Simulation summary

Formula; Space group; Method; Remark; Result; experiment
Mg2SnCd2Se5; I4mm; MACE-MPA-0 (machine-learned potential); -; "C44 20.51 GPa; ν_VRH 0.297; polycrystalline longitudinal sound velocity 4.026 km s⁻¹; transverse wave speed c_T in a polycrystalline solid 2.163 km s⁻¹; elastic Debye temperature θ_D 250.9 K"; -
lithium zinc phosphide (LiZnP); P63mc; PET-OMat-S (machine-learned potential); -; "C44 40.42 GPa; ν_VRH 0.210; polycrystalline longitudinal sound velocity 5.481 km s⁻¹; transverse wave speed c_T in a polycrystalline solid 3.319 km s⁻¹; elastic Debye temperature θ_D 439.5 K"; -
strontium trisulfide (SrS3); P-421m; PET-OMat-S (machine-learned potential); -; "C44 16.85 GPa; ν_VRH 0.281; polycrystalline longitudinal sound velocity 4.457 km s⁻¹; transverse wave speed c_T in a polycrystalline solid 2.459 km s⁻¹; elastic Debye temperature θ_D 287.4 K"; -
silver gallium disulfide (AgGaS2); R-3m; PET-OMat-S (machine-learned potential); -; "C44 6.69 GPa; ν_VRH 0.359"; AgGaS2 (I-42d): Poisson's ratio = 0.37
AlPdTi; P63/mmc; PET-OMAD-S (machine-learned potential); -; "C44 27.30 GPa; ν_VRH 0.347; polycrystalline longitudinal sound velocity 5.568 km s⁻¹; transverse wave speed c_T in a polycrystalline solid 2.695 km s⁻¹; elastic Debye temperature θ_D 366.1 K"; -
Zn5S4Te; P3m1; MACE-MPA-0 (machine-learned potential); -; "C44 21.43 GPa; ν_VRH 0.313; polycrystalline longitudinal sound velocity 4.613 km s⁻¹; transverse wave speed c_T in a polycrystalline solid 2.405 km s⁻¹; elastic Debye temperature θ_D 286.3 K"; -
Sc2GeTe; R3m; PET-OMAD-S (machine-learned potential); -; "C44 46.81 GPa; ν_VRH 0.288; polycrystalline longitudinal sound velocity 4.673 km s⁻¹; transverse wave speed c_T in a polycrystalline solid 2.552 km s⁻¹; elastic Debye temperature θ_D 299.1 K"; -
LiBSiS4; I-4; SevenNet-l3i5 (machine-learned potential); -; "C44 35.03 GPa; ν_VRH 0.256; polycrystalline longitudinal sound velocity 5.838 km s⁻¹; transverse wave speed c_T in a polycrystalline solid 3.344 km s⁻¹; elastic Debye temperature θ_D 417.5 K"; -
AuPd6Fe; P4/mmm; MACE-MPA-0 (machine-learned potential); -; "C44 82.14 GPa; ν_VRH 0.339; polycrystalline longitudinal sound velocity 4.393 km s⁻¹; transverse wave speed c_T in a polycrystalline solid 2.167 km s⁻¹; elastic Debye temperature θ_D 291.1 K"; -
Li5PS; P4/mmm; PET-OMat-S (machine-learned potential); -; "C44 46.69 GPa; ν_VRH 0.157; polycrystalline longitudinal sound velocity 7.288 km s⁻¹; transverse wave speed c_T in a polycrystalline solid 4.649 km s⁻¹; elastic Debye temperature θ_D 629.3 K"; -
AlAuTi; I4mm; PET-OMAD-S (machine-learned potential); -; "C44 82.47 GPa; ν_VRH 0.325; polycrystalline longitudinal sound velocity 4.567 km s⁻¹; transverse wave speed c_T in a polycrystalline solid 2.326 km s⁻¹; elastic Debye temperature θ_D 308.8 K"; -
Sc3IrRhGe; I4/mmm; PET-MAD-S 1.6 (machine-learned potential); doubtful: it relaxed to a cell whose proportions differ from the given one's by over 8%; "C44 52.38 GPa; ν_VRH 0.398; polycrystalline longitudinal sound velocity 4.450 km s⁻¹; transverse wave speed c_T in a polycrystalline solid 1.832 km s⁻¹; elastic Debye temperature θ_D 238.4 K"; -
Al2CuNiCo; P3m1; EAM (force field); -; "C44 21.35 GPa; ν_VRH 0.405; polycrystalline longitudinal sound velocity 5.014 km s⁻¹; transverse wave speed c_T in a polycrystalline solid 2.001 km s⁻¹; elastic Debye temperature θ_D 274.2 K"; -
CoFeSi; P63/mmc; r2SCAN; doubtful; "C44 29.08 GPa; ν_VRH 0.360; polycrystalline longitudinal sound velocity 6.365 km s⁻¹; transverse wave speed c_T in a polycrystalline solid 2.976 km s⁻¹; elastic Debye temperature θ_D 447.1 K"; -
Zn4CdSe2Te3; R3m; SevenNet-l3i5 (machine-learned potential); -; "C44 15.80 GPa; ν_VRH 0.326; polycrystalline longitudinal sound velocity 3.628 km s⁻¹; transverse wave speed c_T in a polycrystalline solid 1.843 km s⁻¹; elastic Debye temperature θ_D 201.5 K"; -
InHf5; P-62m; MACE-MPA-0 (machine-learned potential); -; "C44 51.50 GPa; ν_VRH 0.326; polycrystalline longitudinal sound velocity 3.711 km s⁻¹; transverse wave speed c_T in a polycrystalline solid 1.887 km s⁻¹; elastic Debye temperature θ_D 224.5 K"; -
InSbSSe2; P3m1; PET-OMat-S+D3(BJ) (machine-learned potential); -; "C44 10.72 GPa; ν_VRH 0.328"; -
AlGa4P5; I-4; PET-OMAD-S (machine-learned potential); -; "C44 57.77 GPa; ν_VRH 0.264; estimated Vickers hardness (empirical correlation) 6.702 GPa; polycrystalline longitudinal sound velocity 6.045 km s⁻¹; transverse wave speed c_T in a polycrystalline solid 3.421 km s⁻¹; elastic Debye temperature θ_D 416.1 K"; -
Cu3MoTi4; P4/mmm; EAM (force field); -; "C44 82.93 GPa; ν_VRH 0.325; polycrystalline longitudinal sound velocity 5.395 km s⁻¹; transverse wave speed c_T in a polycrystalline solid 2.746 km s⁻¹; elastic Debye temperature θ_D 369.6 K"; -
Al5P3Bi2; R3m; PET-OMat-S (machine-learned potential); -; "C44 26.59 GPa; ν_VRH 0.288; polycrystalline longitudinal sound velocity 4.685 km s⁻¹; transverse wave speed c_T in a polycrystalline solid 2.556 km s⁻¹; elastic Debye temperature θ_D 289.4 K"; -
LiHfSc2; P4/mmm; MACE-MPA-0 (machine-learned potential); -; "C44 33.36 GPa; ν_VRH 0.215; polycrystalline longitudinal sound velocity 3.899 km s⁻¹; transverse wave speed c_T in a polycrystalline solid 2.350 km s⁻¹; elastic Debye temperature θ_D 273.6 K"; -
Al2TaC2; P63/mmc; PET-OMat-S (machine-learned potential); -; "C44 35.83 GPa; ν_VRH 0.292; polycrystalline longitudinal sound velocity 6.162 km s⁻¹; transverse wave speed c_T in a polycrystalline solid 3.342 km s⁻¹; elastic Debye temperature θ_D 478.1 K"; -
Zr2SiSb3; P-4m2; SevenNet-l3i5 (machine-learned potential); -; "C44 24.90 GPa; ν_VRH 0.333; polycrystalline longitudinal sound velocity 4.373 km s⁻¹; transverse wave speed c_T in a polycrystalline solid 2.191 km s⁻¹; elastic Debye temperature θ_D 259.6 K"; -
AgKSe; P4/nmm; PET-MAD-S 1.6 (machine-learned potential); -; "C44 13.09 GPa; ν_VRH 0.286; polycrystalline longitudinal sound velocity 3.199 km s⁻¹; transverse wave speed c_T in a polycrystalline solid 1.750 km s⁻¹; elastic Debye temperature θ_D 195.7 K"; -